DFT results

We ran r2SCAN meta-GGA on La₄AgGa₂ [R-3m] and found that its spectral reflectance R(λ) at 450 nm is 58 %, its spectral reflectance R(λ) at 550 nm is 52 %, its spectral reflectance R(λ) at 633 nm is 52 % and its spectral reflectance R(λ) at 650 nm is 53 %.

We ran r2SCAN meta-GGA on Sr₃Pd₂Ga₃ [Cmcm] and found that its spectral reflectance R(λ) at 450 nm is 51 %, its spectral reflectance R(λ) at 550 nm is 57 %, its spectral reflectance R(λ) at 633 nm is 59 % and its spectral reflectance R(λ) at 650 nm is 59 %.

We ran r2SCAN meta-GGA on Sr₂Ni₂Ir [Immm] and found that its spectral reflectance R(λ) at 450 nm is 48 %, its spectral reflectance R(λ) at 550 nm is 49 %, its spectral reflectance R(λ) at 633 nm is 51 % and its spectral reflectance R(λ) at 650 nm is 51 %.

We ran r2SCAN meta-GGA on Ca3ScZr2As6 [C2/m] and found that its spectral reflectance R(λ) at 450 nm is 27 %, its spectral reflectance R(λ) at 550 nm is 42 %, its spectral reflectance R(λ) at 633 nm is 43 % and its spectral reflectance R(λ) at 650 nm is 43 %.

When Tb₂Ni₂In [P4/mbm] is calculated with r2SCAN meta-GGA, the spectral reflectance R(λ) at 450 nm is 54 %, the spectral reflectance R(λ) at 550 nm is 55 %, the spectral reflectance R(λ) at 633 nm is 58 % and the spectral reflectance R(λ) at 650 nm is 58 %.

When Ba₃ZnIn [Cmcm] is calculated with r2SCAN+rVV10, the spectral reflectance R(λ) at 450 nm is 59 %, the spectral reflectance R(λ) at 550 nm is 61 %, the spectral reflectance R(λ) at 633 nm is 59 % and the spectral reflectance R(λ) at 650 nm is 61 %.

When Ti₅Si₂Te₂ [Cmce] is calculated with r2SCAN meta-GGA, the spectral reflectance R(λ) at 450 nm is 41 %, the spectral reflectance R(λ) at 550 nm is 45 %, the spectral reflectance R(λ) at 633 nm is 50 % and the spectral reflectance R(λ) at 650 nm is 50 %.

When La4Cu3Zn [Pmm2] is calculated with r2SCAN meta-GGA, the spectral reflectance R(λ) at 450 nm is 50 %, the spectral reflectance R(λ) at 550 nm is 65 %, the spectral reflectance R(λ) at 633 nm is 65 % and the spectral reflectance R(λ) at 650 nm is 65 %.

We ran r2SCAN meta-GGA on ZrZnIn [C2/m] and found that its spectral reflectance R(λ) at 450 nm is 44 %, its spectral reflectance R(λ) at 550 nm is 45 %, its spectral reflectance R(λ) at 633 nm is 48 % and its spectral reflectance R(λ) at 650 nm is 49 %.

We ran r2SCAN meta-GGA on BaMg₅Si₂ [Immm] and found that its spectral reflectance R(λ) at 450 nm is 58 %, its spectral reflectance R(λ) at 550 nm is 55 %, its spectral reflectance R(λ) at 633 nm is 52 % and its spectral reflectance R(λ) at 650 nm is 51 %.

When CaPtBr₅ [C2/c] is calculated with r2SCAN+rVV10, the spectral reflectance R(λ) at 450 nm is 21 %, the spectral reflectance R(λ) at 550 nm is 27 %, the spectral reflectance R(λ) at 633 nm is 33 % and the spectral reflectance R(λ) at 650 nm is 34 %.

When YbAg₂ [I4/mmm] is calculated with r2SCAN meta-GGA, the spectral reflectance R(λ) at 450 nm is 47 %, the spectral reflectance R(λ) at 550 nm is 52 %, the spectral reflectance R(λ) at 633 nm is 67 % and the spectral reflectance R(λ) at 650 nm is 69 %.

When AuSbTeO6 [P-31c] is calculated with r2SCAN meta-GGA, the spectral reflectance R(λ) at 450 nm is 10 %, the spectral reflectance R(λ) at 550 nm is 14 %, the spectral reflectance R(λ) at 633 nm is 14 % and the spectral reflectance R(λ) at 650 nm is 14 %.

We ran r2SCAN meta-GGA on La₂₁Mn₈C₁₂Bi₇ [Fm-3m] and found that its spectral reflectance R(λ) at 450 nm is 39 %, its spectral reflectance R(λ) at 550 nm is 40 %, its spectral reflectance R(λ) at 633 nm is 39 % and its spectral reflectance R(λ) at 650 nm is 39 %.

When ZrVW [Imma] is calculated with r2SCAN meta-GGA, the spectral reflectance R(λ) at 450 nm is 60 %, the spectral reflectance R(λ) at 550 nm is 64 %, the spectral reflectance R(λ) at 633 nm is 61 % and the spectral reflectance R(λ) at 650 nm is 61 %.

We ran r2SCAN meta-GGA on SrAu10In2 [Fmmm] and found that its spectral reflectance R(λ) at 450 nm is 60 %, its spectral reflectance R(λ) at 550 nm is 74 %, its spectral reflectance R(λ) at 633 nm is 76 % and its spectral reflectance R(λ) at 650 nm is 77 %.

We ran r2SCAN meta-GGA on Ta₂GaC MAX phase and found that its spectral reflectance R(λ) at 450 nm is 47 %, its spectral reflectance R(λ) at 550 nm is 45 %, its spectral reflectance R(λ) at 633 nm is 48 % and its spectral reflectance R(λ) at 650 nm is 49 %.

We ran r2SCAN meta-GGA on Sr₃Ga₂Ge₃ [Cmcm] and found that its spectral reflectance R(λ) at 450 nm is 51 %, its spectral reflectance R(λ) at 550 nm is 47 %, its spectral reflectance R(λ) at 633 nm is 45 % and its spectral reflectance R(λ) at 650 nm is 44 %.

We ran r2SCAN meta-GGA on Au₃Ga [Imm2] and found that its spectral reflectance R(λ) at 450 nm is 58 %, its spectral reflectance R(λ) at 550 nm is 66 %, its spectral reflectance R(λ) at 633 nm is 75 % and its spectral reflectance R(λ) at 650 nm is 76 %.

We ran r2SCAN meta-GGA on Zr₅NbRu₄ [P4/mmm] and found that its spectral reflectance R(λ) at 450 nm is 50 %, its spectral reflectance R(λ) at 550 nm is 52 %, its spectral reflectance R(λ) at 633 nm is 56 % and its spectral reflectance R(λ) at 650 nm is 57 %.

We ran r2SCAN+rVV10 on BaAu₂P [I-4m2] and found that its spectral reflectance R(λ) at 450 nm is 47 %, its spectral reflectance R(λ) at 550 nm is 34 %, its spectral reflectance R(λ) at 633 nm is 27 % and its spectral reflectance R(λ) at 650 nm is 27 %.

We ran r2SCAN+rVV10 on Ag₄Sn₂Te₅ [R-3m] and found that its spectral reflectance R(λ) at 450 nm is 55 %, its spectral reflectance R(λ) at 550 nm is 51 %, its spectral reflectance R(λ) at 633 nm is 49 % and its spectral reflectance R(λ) at 650 nm is 49 %.

When LaYNiRh [Amm2] is calculated with r2SCAN meta-GGA, the spectral reflectance R(λ) at 450 nm is 55 %, the spectral reflectance R(λ) at 550 nm is 57 %, the spectral reflectance R(λ) at 633 nm is 58 % and the spectral reflectance R(λ) at 650 nm is 58 %.

We ran r2SCAN meta-GGA on Fe₆CoPd [R-3m] and found that its spectral reflectance R(λ) at 450 nm is 52 %, its spectral reflectance R(λ) at 550 nm is 59 %, its spectral reflectance R(λ) at 633 nm is 58 % and its spectral reflectance R(λ) at 650 nm is 58 %.